Computed values

SiC, Te migration by the vacancy mechanism, 4H, on Si's site, paired with a vacancy of Si, charge -2
functional: RPA+ on r²SCAN's orbitals
remark: this method missed its lab check
migration barrier (within the (0 0 1) plane): 4.72 eV

alpha-Ga2O3 in R-3c, Ga diffusion via vacancies, ion charge: 3, path: the easiest
functional: r²SCAN on a learned potential's paths
migration barrier: 1.69 eV

zinc-blende ZnS in F-43m, diffusion of Zn-site Sn via Zn vacancies, neutral charge state
functional: r2SCAN meta-GGA
migration barrier (in all three dimensions): 1.34 eV
top of the highest hop in which the guest moves: 1.19 eV

InGaZnO4, Li migration by the interstitial mechanism, ordered crystalline, charge +1
functional: r2SCAN meta-GGA
remark: this method missed its lab check
migration barrier (along [0 1 0]): 0.35 eV

α-quartz SiO2 in P3221, F interstitial migration, 1- charge state
functional: r2SCAN meta-GGA
migration barrier (along [0 0 1]): 0.28 eV
upper bound on the migration barrier (in all three dimensions): 0.34 eV

rock-salt RbBr, Br diffusion via vacancies, 1+ charge state
functional: RPA+ on r²SCAN's orbitals
migration barrier (one hop, over the shortest distance, 4.90 Å): 0.69 eV

bulk 2H-MoS2 in P63/mmc, diffusion of S-site Se via S vacancies, neutral charge state
functional: HSE06 hybrid DFT
remark: At the highest saddle the closed shell isn't the lowest electronic state; If the spin changes on the way, to 2 unpaired electrons, the barrier in r2SCAN could be as low as 2.49 eV; If the spin changes on the way, to 2 unpaired electrons, the barrier in HSE06 could be as low as 2.41 eV
migration barrier (within the (0 0 1) plane): 2.82 eV
top of the highest hop in which the guest moves: 2.51 eV

zinc-blende AlAs, Fe interstitial migration, neutral charge state, unpaired electrons: 2
functional: RPA+ on HSE06's orbitals
migration barrier (in all three dimensions): 0.64 eV

fluorite-type CaF2 in Fm-3m, Ni interstitial migration, 2+ charge state, unpaired electrons: 2
functional: r2SCAN meta-GGA
migration barrier (in all three dimensions): 2.10 eV

SnO in P4/nmm, Cl migration by the vacancy mechanism, tetragonal, on O's site, paired with a vacancy of O, charge +1
functional: r2SCAN meta-GGA
migration barrier (within the (0 0 1) plane): 1.34 eV
top of the highest hop in which the guest moves: 0.52 eV
upper bound on the migration barrier (in all three dimensions): 2.76 eV

monoclinic HfO2 in P21/c, Zr interstitial migration, 2+ charge state
functional: HSE06 hybrid DFT
migration barrier (along [1 0 1]): 2.39 eV

wurtzite GaN in P63mc, Cl interstitial migration, 1+ charge state
functional: r2SCAN meta-GGA
migration barrier (in all three dimensions): 1.03 eV

BaNiF4 in Cmc21, F interstitial migration, ion charge: -1, path: the easiest
functional: r²SCAN+U on a learned potential's paths
migration barrier: 0.10 eV

ZnO, F migration by the vacancy mechanism, wurtzite, on O's site, paired with a vacancy of O, charge +3
functional: HSE06 hybrid DFT
remark: The guest and the vacancy have formal charges of one sign, so they may repel, and be kept together only by the definition; The lowest form's or the saddle's largest moves, in the smaller cell and then in HSE06, add up to over 0.8 Å, so HSE06's value is less sure; this method missed its lab check
migration barrier (within the (0 0 1) plane): 1.39 eV

diamond-cubic C, Sn interstitial migration, 2+ charge state
functional: HSE06 hybrid DFT
remark: r2SCAN's barrier changed by -0.55 eV from the smaller supercell to the larger, so it may not be converged in the cell's size; In r2SCAN a form with the displaced host atom further from the guest, or the host further rearranged, lies up to 0.5 eV below the lowest compact form; In earlier runs, with structures that HSE06 relaxed itself, its barrier was 4.29 eV, so r2SCAN's may not suit this or the later methods
migration barrier (in all three dimensions): 4.10 eV

rutile SnO2, N interstitial migration, 3+ charge state
functional: RPA+ on HSE06's orbitals
remark: this method missed its lab check
migration barrier (along [0 0 1]): 0.61 eV

corundum Al2O3, C interstitial migration, 2- charge state
functional: RPA+ on HSE06's orbitals
remark: this method missed its lab check
migration barrier (in all three dimensions): 2.21 eV

periclase (MgO), O diffusion via vacancies, ion charge: -2, path: the easiest
functional: r²SCAN on a learned potential's paths
migration barrier: 2.32 eV

bixbyite In2O3, N interstitial migration, 3+ charge state
functional: r2SCAN meta-GGA
remark: this method missed its lab check
migration barrier (in all three dimensions): 0.92 eV

zircon-type HfSiO4 in I41/amd, As interstitial migration, 3+ charge state
functional: r2SCAN meta-GGA
migration barrier (in all three dimensions): 1.43 eV

Ba2Mn2OSe2F2 in I4/mmm, Ba diffusion via vacancies, ion charge: 2, path: the easiest
functional: HSE06 on a learned potential's paths
migration barrier: 1.67 eV

ordered zinc-blende SiGe, F interstitial migration, 1- charge state
functional: CCSD(T) embedded in RPA+
remark: The region's orbitals weren't clearly set apart from the rest in both structures, so the two regions may not be alike; The program warned of embedding_orbital_count_uncertain; not checked against measurements
migration barrier (in all three dimensions): 0.92 eV

GaSb in F-43m, Pt migration by the interstitial mechanism, zinc-blende, charge 0
functional: r2SCAN meta-GGA
migration barrier (in all three dimensions): 0.54 eV

orthorhombic YF3, Cu interstitial migration, 1+ charge state
functional: CCSD(T) embedded in RPA+
remark: this method missed its lab check
migration barrier (along [0 1 0]): 0.76 eV